At the vdW-DF3-opt1 level, LaAuCu4 (F-43m) shows a cell volume V of 371.9 Å³ and a number of formula units Z of 4.

According to r2SCAN+rVV10, CrPSe3 (C2/m) has a volume of the conventional unit cell (20 atoms) of 445.0 Å³.